DFT results

Compound & Space group & Theory & Remark & Result \\
\hline
MgCdZn$_{2}$Te$_{3}$S & No. 8 & DFT (PBEsol) & - & conventional cell volume 448.7 Å³; number of atoms in the cell 16 \\
TaV$_{2}$Te$_{6}$ & No. 12 & r2SCAN+rVV10 & - & conventional cell volume 495.4 Å³; number of atoms in the cell 18; volume per atom 27.52 Å³ \\
rocksalt MgS & - & DFT (r2SCAN) & - & conventional cell volume (Z = 4) 140.9 Å³; volume per atom 17.61 Å³ \\
Ni$_{6}$MnFe$_{5}$ & No. 8 & DFT (r2SCAN) & - & conventional cell volume (Z = 2) 274.1 Å³; volume per atom 11.42 Å³ \\
FeCoPdNi & No. 47 & DFT (PBEsol) & - & conventional cell volume 47.06 Å³; number of formula units Z 1 \\
NbSe$_{2}$ & No. 194 & DFT (LDA) & - & conventional cell volume 120.2 Å³; number of atoms in the cell 6 \\
InGa$_{3}$AlP$_{5}$ & No. 160 & DFT (r2SCAN) & - & conventional cell volume (hexagonal axes) 641.0 Å³; number of formula units Z 3 \\
Ga$_{3}$PAs$_{2}$ & No. 25 & N12 & - & conventional cell volume 258.9 Å³; number of atoms in the cell 12 \\
In3WO7 & Cmcm & DFT (r2SCAN) & - & conventional cell volume 559.2 Å³; number of formula units Z 4 \\
CoPtNi2Si4 & Pm & GFN1-xTB (tight binding) & doubtful: it relaxed to a cell whose proportions differ from the given one's by over 8% & conventional cell volume 223.5 Å³; number of atoms in the cell 16; volume per atom 13.97 Å³ \\
PrPt$_{5}$ & No. 191 & DFT (PBE) & - & conventional cell volume 113.5 Å³; number of atoms in the cell 6 \\
NbSiC2 & P-4m2 & PET-OMat-S (machine-learned potential) & - & conventional cell volume (4 atoms) 49.94 Å³ \\
SiSeS & No. 122 & DFT (r2SCAN) & - & conventional cell volume (48 atoms) 2340 Å³ \\
ReTe2 & P-3m1 & r2SCAN+rVV10 & - & conventional cell volume (3 atoms) 77.31 Å³ \\
RuZn$_{3}$Cd$_{3}$ & No. 12 & hybrid DFT (HSE06) & - & conventional cell volume (Z = 2) 254.2 Å³ \\
NaScTe$_{2}$ & No. 194 & DFT (r2SCAN) & - & conventional cell volume (8 atoms) 235.7 Å³; volume per atom 29.47 Å³ \\